r2SCAN+U predicts that double perovskite Ca<sub>2</sub>NiOsO<sub>6</sub> has a hull distance of 0.0 meV atom⁻¹, a DOS at E<sub>F</sub> of 0.24 per eV per atom, a γ<sub>bare</sub> of 5.7 mJ/(mol K²), a crystal density of 6.22 g/cm3 and a formation energy E<sub>f</sub> calculated with spin–orbit coupling (SOC) of -2.180 eV per atom.